Computed values

Fe$_{6}$Ga (space group R$\bar{3}$m) by DFT-r2SCAN -> unit-cell volume (hexagonal axes, 21 atoms) 249.9 Å³, volume per atom 11.90 Å³
IrInS$_{4}$ (space group P2/m) by DFT-r2SCAN -> conventional cell volume 116.9 Å³, number of formula units Z 1
Pt5Pd (space group P4/mmm) by PET-OMat-S (machine-learned potential) -> unit-cell volume 93.31 Å³, number of formula units Z 1
Ba$_{2}$Sr$_{2}$Ti$_{2}$Te$_{7}$Se (space group P1) by DFT-PBEsol -> unit cell volume (14 atoms) 479.1 Å³